Calculated properties

[SOGGA] MgCu3O4 (Cmmm) (remark: doubtful): volume of the unit cell (Z = 2) = 149.9 Å³
[PBEsol] scandium oxide (C2/m): volume of the unit cell (20 atoms) = 237.2 Å³
[MACE-MPA-0 (machine-learned potential)] NaLiCu2TiSe4 (P-42m): volume of the unit cell (9 atoms) = 218.9 Å³, volume per atom = 24.32 Å³
[r2SCAN+rVV10] BaDy2S4 (Pnma): volume of the unit cell (Z = 4) = 710.1 Å³